Simulation summary

- Cs₂Si₂S₅ (space group I4̄2m): DFT-PBE unit cell volume (Z = 4) 1199 Å³
- Zn₄MnS₅ (space group Cm): DFT-r2SCAN unit cell volume (Z = 2) 399.0 Å³
- BAl₇N₈ (space group Pm): DFT-PBE unit-cell volume 160.8 Å³, number of atoms in the cell 16
- TaFe (space group R3̄m): DFT-r2SCAN cell volume V (hexagonal axes) 1135 Å³, number of atoms in the cell 78
- CaCrMnP₂ (space group I4̄m2): DFT-PBEsol conventional cell volume 147.1 Å³, number of atoms in the cell 10, volume per atom 14.71 Å³
- Pb₂TiZrO₆ (space group P4/mmm): DFT-PBEsol unit-cell volume 130.8 Å³, number of formula units Z 1
- GeAlSbSe (space group P3m1): rev-vdW-DF2 volume of the unit cell 111.0 Å³, number of formula units Z 1
- hP12-tungsten diboride: DFT-PBE unit cell volume (12 atoms) 110.9 Å³
- Pt₃Fe (space group C2/m): DFT-PBEsol cell volume 114.6 Å³, number of formula units Z 2
- MgZn₂O₃ (space group Cm): rigid-ion Morse (force field) unit cell volume (Z = 4) 282.5 Å³
- KBiTc₂O₆ (space group R3): r²SCAN+rVV10 cell volume (hexagonal axes) 372.6 Å³, number of formula units Z 3
- CaSO (space group Imm2): DFT-r2SCAN cell volume V (6 atoms) 109.2 Å³